Computed values

compound; symmetry; functional; maximum zone-center phonon frequency without the nonanalytic correction [cm^-1]; wavenumber of the most intense Raman band in the 120–400 cm⁻¹ region [cm^-1]; differential Raman cross-section per unit volume of the most intense peak between 120 and 400 cm⁻¹ [10⁻⁹ per cm and steradian]; Raman area ratio A_peak/A_total (strongest peak within 120–400 cm⁻¹ over full spectrum) [%]; total Raman scattering efficiency in the 120–400 cm⁻¹ range (excluding LO modes) [10⁻⁹ per cm and steradian]
CaTi3O7; Pnma; r²SCAN; 1033; 390; 88.7; 8; 458.2